Computed values

* N1 S1 in P21/c, no. 14: rev-vdW-DF2 volume of the conventional unit cell (Z = 4) 133.0 Å³